Calculated properties

crystal, space group, system, functional, remark, result
Li2ScPuTe4, P2/m, -, r2SCAN+rVV10, -, me* along b 5.2 mₑ; conduction-band effective mass at 8° from the c axis 6.6 mₑ; CB effective mass me* at 8° from the a* direction 18 mₑ
Pb₅S₂SeTe₂, I4mm, pressure: 2 GPa, HSE06, -, theoretical lowest direct bandgap 0.688 eV
MoNb₂W₈, C2/m, -, MGGAC, -, D(E) averaged from about 0.4 eV below to about 0.4 eV above EF 0.386 states/eV per atom
AgHSe, Aem2, (100)-plane biaxial strain: +3%, optB88-vdW, without LO-TO splitting, top zone-centre optical mode 2235 cm⁻¹
LaN₃Ta, C2/m, -, r2SCAN shifted to the HSE06 gap, -, theoretical absorption threshold measured from the band-gap energy 0.22 eV; absorption threshold for vertical transitions at α = 10 μm⁻¹ 3.01 eV; coefficient of direct absorption for 589 nm light 3.1 per μm; ideal solar cell efficiency for a 0.5 μm thick absorber with direct absorption only 18.7 %
MgZr2N3, Immm, -, r²SCAN, -, minimum ħω_p over polarizations 4.22 eV; intermediate-to-maximum principal plasma frequency ratio 0.88; solar absorptance αs (flat surface) 49 %; luminous transmittance in daylight (200 nm film) 3 %; plasmonic figure of merit −ε′/ε″ at 555 nm 0.00; reflectivity at 555 nm 15 %
MgCdZn2S4, R3m, -3.6% uniaxial strain along [11-20], LDA, -, V/N 20.4 A^3/atom
NbSe₂ contact to 1L PtTe₂, -, -, r2SCAN+rVV10, -, ideal work of separation (unrelaxed) 0.360 J/m^2; height of the monolayer above the substrate surface 3.24 Å; contact work function 5.81 eV; vacuum level shift on adding the 2D layer -0.958 eV
K₄Ru(NO₂)₆ (potassium hexanitroruthenate(II)), R-3, holes in the valence band, HSE06+SOC, "The holes are so heavy that they may hop rather than move in bands, which the calculation assumes", absolute Seebeck coefficient S(T = 900 K) at doping level N = 1e+18 cm⁻³ 809 μV K⁻¹; absolute Seebeck coefficient S(T = 900 K) at doping level N = 1e+19 cm⁻³ 611 μV K⁻¹; absolute Seebeck coefficient S(T = 900 K) at doping level N = 1e+20 cm⁻³ 413 μV K⁻¹; absolute Seebeck coefficient S(T = 900 K) at doping level N = 1e+21 cm⁻³ 218 μV K⁻¹
Ag₂Cl₆KV, R3, -, r2SCAN+U+rVV10 shifted to the HSE06 gap, -, static refractive index n(0) 1.87; high-frequency dielectric constant ε∞ 3.51; refractive index at 589 nm 1.95; Δn(λ → ∞) 0.036; double refraction for 589 nm light 0.068; absorption threshold for vertical transitions at α = 1 μm⁻¹ 2.40 eV
CoMg₂Rh₉, P4/mmm, -, r²SCAN, -, V/N 13.9 A^3/atom
GaLiMg₂, Fm-3m, -, r2SCAN+SOC, "The undoped crystal's own electrons and holes change the coefficient by 10 μV/K or more up to 10²¹ per cm³ at 300 K, up to 10²¹ at 600 K and up to 10²¹ at 900 K, and the second set's often at heavier doping and lower temperature too. Those values, of which some even have their sign reversed, hang on the overlap, and on giving electrons and holes the same relaxation time. r2SCAN can close a real gap. HSE06 gives these bands no gap", 300 K thermoelectric power (TEP) without doping -1 μV K⁻¹; 600 K thermoelectric power (TEP) without doping -2 μV K⁻¹; 900 K thermoelectric power (TEP) without doping -3 μV K⁻¹
AsCa₃Cl₃, Pm-3m, holes in the valence band, HSE06+SOC, -, absolute Seebeck coefficient S(T = 600 K) at doping level N = 1e+18 cm⁻³ 562 μV K⁻¹; absolute Seebeck coefficient S(T = 600 K) at doping level N = 1e+19 cm⁻³ 366 μV K⁻¹; absolute Seebeck coefficient S(T = 600 K) at doping level N = 1e+20 cm⁻³ 184 μV K⁻¹; absolute Seebeck coefficient S(T = 600 K) at doping level N = 1e+21 cm⁻³ 77 μV K⁻¹
As₃BGaIn, Cm, -, PBEsol, -, shear modulus (VRH average) 46.64 GPa; Young's modulus E in the Hill approximation 116.5 GPa; isotropic Poisson ratio (VRH) 0.249; empirically estimated Vickers hardness 7.043 GPa; polycrystalline P-wave velocity 4.991 km/s
PaS₆Sb₂Tl₂, C2/m, -, r2SCAN+rVV10, -, energy separation to the next valence band of the same spin 1.30 eV; depth of the opposite-spin valence-band top below the VBM 1.36 eV
Au₃SSe₃Ta, R3m, -, PBEsol, -, electron band mass 0.18 mₑ
Cu2ScO4, I41/a, "(211) surface, ending in O over Cu", r²SCAN, -, work function Φ 5.64 eV
Ga₉ScZr₂, P4/mmm, -, r²SCAN, -, interband ε2 averaged over 800–2500 nm 35
Al₂C₃V₅, R-3m, -, HSE12s, -, V/N 10.9 A^3/atom
Ca2PtZn, P4/mmm, -, r²SCAN, -, magnitude of the Zn quadrupole coupling constant 4.64 MHz; max. NQR freq. (Zn) 1.39 MHz
CoFeGeTi, F-43m, -, r²SCAN, -, density ρ 7.98 g/cm3; ΔE vs. competing phases 82 meV per atom; crystal binding energy relative to isolated atoms 4.87 eV per atom; DOS at the Fermi level 0.27 per eV per atom
InLaMg₂Pt, I4mm, -, r²SCAN, -, bulk modulus B 64 GPa
CdCl₉Mn₂Tl₃, P-3m1, -, r2SCAN+SOC, -, magnetocrystalline anisotropy energy per unit volume -0.0090 MJ/m³; magnetocrystalline anisotropy (MCA) -0.011 meV per magnetic atom
MoNi₃ deposited on GaP (001), -, -, r2SCAN with HSE06 band edges, this method failed its lab check, n-type SBH 1.36 eV; p-type SBH 0.87 eV